DFT results

BaCaPtGa [Amm2] | r²SCAN | E above hull 86 meV per atom | crystal binding energy relative to isolated atoms 3.88 eV/atom | electronic DOS g(E_F) 0.57 per eV per atom | unrenormalised electronic heat capacity coefficient 5.36 mJ/(mol K²) | crystal density 6.09 g cm⁻³ | formation energy per atom including spin-orbit coupling -0.702 eV/atom
Ca2Rh2CuSi3 [Amm2] | r²SCAN | E above hull 0.0 meV per atom | crystal binding energy relative to isolated atoms 4.94 eV/atom | electronic DOS g(E_F) 0.32 per eV per atom | unrenormalised electronic heat capacity coefficient 6.08 mJ/(mol K²) | crystal density 5.12 g cm⁻³
LaAuAl [P-6m2] | r²SCAN | E above hull 31 meV per atom | crystal binding energy relative to isolated atoms 4.44 eV/atom | electronic DOS g(E_F) 0.55 per eV per atom | unrenormalised electronic heat capacity coefficient 3.87 mJ/(mol K²) | crystal density 8.32 g cm⁻³ | formation energy per atom including spin-orbit coupling -0.817 eV/atom
HfTi2As2 [P4/mbm] | r²SCAN | E above hull 106 meV per atom | crystal binding energy relative to isolated atoms 5.23 eV/atom | electronic DOS g(E_F) 0.44 per eV per atom | unrenormalised electronic heat capacity coefficient 5.20 mJ/(mol K²) | crystal density 8.34 g cm⁻³ | formation energy per atom including spin-orbit coupling -0.936 eV/atom
CrFe3Ni12 [P4/mmm] | r²SCAN | E above hull 7 meV per atom | crystal binding energy relative to isolated atoms 4.67 eV/atom | electronic DOS g(E_F) 0.70 per eV per atom | unrenormalised electronic heat capacity coefficient 26.2 mJ/(mol K²) | crystal density 8.78 g cm⁻³
Ir3Ru [P4/mmm] | PBEsol+DMFT | Sommerfeld coefficient 8.788 mJ/(mol K²)
NiPdCu2 [P4/mmm] | r²SCAN | E above hull 86 meV per atom | crystal binding energy relative to isolated atoms 4.13 eV/atom | electronic DOS g(E_F) 0.58 per eV per atom | unrenormalised electronic heat capacity coefficient 5.52 mJ/(mol K²) | crystal density 10.02 g cm⁻³
HfIrPd2 [P4/mmm] | r²SCAN | E above hull 81 meV per atom | crystal binding energy relative to isolated atoms 6.21 eV/atom | electronic DOS g(E_F) 0.72 per eV per atom | unrenormalised electronic heat capacity coefficient 6.80 mJ/(mol K²) | crystal density 15.52 g cm⁻³ | formation energy per atom including spin-orbit coupling -0.785 eV/atom
FeNiPt [Amm2] | r²SCAN | E above hull 36 meV per atom | crystal binding energy relative to isolated atoms 5.24 eV/atom | electronic DOS g(E_F) 0.59 per eV per atom | unrenormalised electronic heat capacity coefficient 4.20 mJ/(mol K²) | crystal density 13.36 g cm⁻³ | formation energy per atom including spin-orbit coupling -0.231 eV/atom
V2AlC MAX phase [P63/mmc], +1.5% uniaxial strain along [1-100] | PBEsol+DMFT | Sommerfeld coefficient 6.832 mJ/(mol K²) [measured: unstrained V2AlC (MAX phase, P63/mmc): Sommerfeld coefficient = 9.08 mJ/(mol K²) (low-temperature heat capacity)]
HfTiSSe2Te [Pm], +4.5% [001]/[010] shear strain | PBEsol+DMFT (remark: doubtful: the cells may differ in a second way, such as a distortion that only some of them made, so their differences needn't come from the stated change) | Sommerfeld coefficient 1.260 mJ/(mol K²)
CaPb2RuO6 [R-3] | r²SCAN | E above hull 36 meV per atom | crystal binding energy relative to isolated atoms 4.70 eV/atom | electronic DOS g(E_F) 0.20 per eV per atom | unrenormalised electronic heat capacity coefficient 4.7 mJ/(mol K²) | crystal density 7.85 g cm⁻³ | formation energy per atom including spin-orbit coupling -1.534 eV/atom